When Al2BP2As (I-4m2) is calculated with GGA-PBEsol, the conventional cell volume (Z = 2) is 215.7 Å³.

We ran PBE+U on TiGeO4 (Cmmm) and found that its conventional cell volume (Z = 2) is 123.3 Å³.

When C14H10MnN6Ni (C2/m) is calculated with r2SCAN+rVV10, the conventional cell volume (64 atoms) is 741.1 Å³.

We ran HSE on Ga2Al3PSb4 (R3m) and found that its conventional cell volume (hexagonal axes) is 818.4 Å³ and its number of formula units Z is 3.